Simulation summary

## tetragonal zircon BiVO<sub>4</sub> in I4<sub>1</sub>/amd, No. 141
LDA results
unit cell volume: 334.4 Å³
number of atoms in the cell: 24

## Mg<sub>2</sub>IrB<sub>6</sub> in Pbam, No. 55
r2SCAN results
cell volume V (Z = 4): 337.3 Å³

## InAlPAs in Pmm2, No. 25
PBEsol results
unit-cell volume: 95.99 Å³
number of formula units Z: 1

## In<sub>2</sub>BiSe in R-3m, No. 166
LDA results
unit cell volume (hexagonal axes, Z = 3): 313.0 Å³

## TaVW2B6 in I41md
r2SCAN results
conventional cell volume (40 atoms): 369.6 Å³
volume per atom: 9.240 Å³

## Sn<sub>5</sub>Te<sub>7</sub> in P-3m1, No. 164
r2SCAN+rVV10 results
unit cell volume: 380.4 Å³
number of atoms in the cell: 12

## Mg<sub>2</sub>CrO<sub>4</sub>Br<sub>2</sub> in Amm2, No. 38
PBE results
cell volume: 1106 Å³
number of atoms in the cell: 36

## NbV<sub>2</sub>C in Cmcm, No. 63
optB88-vdW results
unit-cell volume: 191.9 Å³
number of formula units Z: 4
volume per atom: 11.99 Å³

## Cs2MgPbSe2S2 in C2
HSE06 results
cell volume: 526.8 Å³
number of formula units Z: 2

## ScZr<sub>2</sub> in Cmcm, No. 63
r2SCAN results
cell volume: 569.5 Å³
number of formula units Z: 8

## Sc<sub>5</sub>Si<sub>3</sub> in P6<sub>3</sub>/mcm, No. 193
LAK results
volume of the unit cell: 317.3 Å³
number of formula units Z: 2

## CaLa<sub>2</sub>IrO<sub>6</sub> in R-3, No. 148
GAM results
unit-cell volume (hexagonal axes): 431.6 Å³
number of formula units Z: 3

## Ru<sub>3</sub>Ge<sub>2</sub> in P-6m2, No. 187
r2SCAN+rVV10 results
unit cell volume: 76.91 Å³
number of formula units Z: 1

## Ca<sub>2</sub>Sb<sub>2</sub>O<sub>7</sub> in C2/m, No. 12
SOGGA results
unit-cell volume: 355.1 Å³
number of formula units Z: 2
volume per atom: 16.14 Å³

## PbZr<sub>3</sub>Si<sub>4</sub>O<sub>16</sub> in Cm, No. 8
r2SCAN+rVV10 results
volume of the conventional unit cell: 529.9 Å³
number of atoms in the cell: 48

## Y<sub>5</sub>Mo<sub>2</sub>O<sub>12</sub> in C2, No. 5
r2SCAN+U results
volume of the conventional unit cell: 502.4 Å³
number of atoms in the cell: 38

## ordered V<sub>2</sub>W<sub>0.5</sub>Mo<sub>2.5</sub> in P4/mmm, No. 123
r2SCAN results
unit-cell volume (10 atoms): 146.0 Å³

## FePdTe<sub>4</sub> in P2/m, No. 10
SevenNet-0 (machine-learned potential) results
unit cell volume: 147.5 Å³
number of formula units Z: 1

## Be<sub>3</sub>MoN<sub>4</sub> in Pmn2<sub>1</sub>, No. 31
r2SCAN results
cell volume: 141.3 Å³
number of atoms in the cell: 16

## Sc<sub>4</sub>RuPd<sub>2</sub>Zn in R-3m, No. 166
HSE06 results
unit cell volume (hexagonal axes): 425.3 Å³
number of formula units Z: 3

## V<sub>5</sub>W<sub>2</sub>Cr<sub>2</sub> in P-1, No. 2
r2SCAN results
unit-cell volume: 123.2 Å³
number of formula units Z: 1

## BaSr<sub>4</sub>La<sub>4</sub> in I4/mmm, No. 139
SevenNet-l3i5 (machine-learned potential) results
unit cell volume (Z = 2): 824.2 Å³

## alpha-quartz SiO<sub>2</sub>
RPBE results
cell volume V: 126.0 Å³
number of formula units Z: 3
volume per atom: 14.00 Å³

## CrAu<sub>4</sub> in I4/m, No. 87
r2SCAN results
cell volume: 170.6 Å³
number of formula units Z: 2

## AsSb in P63/mmc
r2SCAN+D3(BJ) results
cell volume V (4 atoms): 97.42 Å³

## rock-salt NbC
LDA results
volume of the conventional unit cell (8 atoms): 86.72 Å³

## ordered Ta<sub>0.5</sub>Nb<sub>0.5</sub>N in P-6, No. 174
SevenNet-0 (machine-learned potential) results
conventional cell volume: 140.4 Å³
number of atoms in the cell: 12

## NaCu2VSe4 in P-42m
r2SCAN results
cell volume (Z = 1): 220.2 Å³

## Ba<sub>3</sub>Sc<sub>2</sub>O<sub>7</sub> in I4/mmm, No. 139
r2SCAN+rVV10 results
cell volume: 372.8 Å³
number of formula units Z: 2
volume per atom: 15.53 Å³

## Au<sub>2</sub>HgSiSSe<sub>3</sub> in Cm, No. 8
PET-OMat-S (machine-learned potential) results
remark: doubtful: it relaxed to a cell whose proportions differ from the given one's by over 8%
unit-cell volume: 433.1 Å³
number of atoms in the cell: 16

## LaScVAsO<sub>8</sub> in I-4m2, No. 119
TPSS results
volume of the unit cell: 328.3 Å³
number of atoms in the cell: 24

## HgSe in R3m
PET-MAD-S 1.6 (machine-learned potential) results
unit cell volume (hexagonal axes, 18 atoms): 536.9 Å³